Simulation summary

1. lithium niobate-type MgTiO$_3$: r2SCAN volume of the conventional unit cell (hexagonal axes, Z = 6) 305.7 Å³
2. rhombohedral MgGe$_2$ (R$\bar{3}$m, #166): SevenNet-0 (machine-learned potential) volume of the conventional unit cell (hexagonal axes) 192.3 Å³, number of atoms in the cell 9, volume per atom 21.36 Å³
3. tiemannite (HgSe): PET-OMAD-S (machine-learned potential) volume of the conventional unit cell 230.7 Å³, number of formula units Z 4
4. B2 CsAu: rVV10 volume of the conventional unit cell 76.42 Å³, number of formula units Z 1
5. strontiofluorite (SrF$_2$): PET-OMAD-S (machine-learned potential) volume of the conventional unit cell 190.8 Å³, number of atoms in the cell 12
6. orthorhombic Mg$_3$AsP (Cmme, #67): PW91 volume of the conventional unit cell 456.3 Å³, number of atoms in the cell 20
7. monoclinic BaAs$_2$ (C2/c, #15): AM05 volume of the conventional unit cell (Z = 4) 332.8 Å³
8. cubic Ca$_8$Pd (Fm$\bar{3}$m, #225): PBEsol volume of the conventional unit cell 1355 Å³, number of formula units Z 4